Simulation summary

compound	space group	case	functional	remark	result
wurtsalt ZnZrN2	P3m1	-	r²SCAN, at 0 K, by one route	-	spontaneous electric polarisation (P_s) 63.2 μC/cm2
ω-Zr	-	-	DFT-PBE	-	min. optical phonon freq. at Γ (imag. as negative) 62.87 cm⁻¹
ThAu2Hg	Cmcm	-	DFT-r2SCAN	-	net magnetization 0.00 μB per atom
ordered HfS0.5SeTe0.5	P3m1	Cl_S, 11.1% Cl	rev-vdW-DF2	doubtful	density of electronic states g(E) within roughly 0.4 eV on either side of the Fermi level 0.210 states/eV per atom